First-principles data

At the r2SCAN+rVV10 level, C4H16Cl4N2O2Pd in #14 shows an E_hull of 90 meV atom⁻¹, a cohesive energy of 3.77 eV/atom and a density of 2.09 g/cm³.
According to r2SCAN with HSE06 band edges, a vacant In site (VIn) in InGaN2 in #122 (host decomposition products as atomic reservoirs) (remark: further charges may be stable) has a defect formation energy at mid-gap of 5.87 eV.